DFT (PBEsol) gives WVCN (I-4m2) a magnetic moment of 0.17 μB per formula unit.